cubic BaTiO3 (Pm-3m) by DFT-r2SCAN → magnetic moment 0.00 μB per formula unit
InMnGe (P4/nmm) by DFT (LDA) (remark: another spin order may be lower) → total spin moment 1.87 μB per formula unit
fluorite PrO₂ (No. 225) by HSE03 (remark: another spin order may be lower) → total spin moment per formula unit 1.00 μB
Y₂BiO₂ (No. 38) by DFT-r2SCAN → total moment μ_tot 0.00 μB per formula unit
Rb₂MgCrF₆ (No. 123) by r2SCAN+U → total spin moment 0.00 μB per formula unit
CuCrF₆ (No. 148) by r2SCAN+U → magnetic moment per formula unit 1.00 μB
Zr5CTe3 (C2/m) by DFT-r2SCAN → total moment μ_tot 0.00 μB per formula unit
ZrSn₂O₆ (No. 162) by r2SCAN+rVV10 → magnetic moment 0.00 μB/formula unit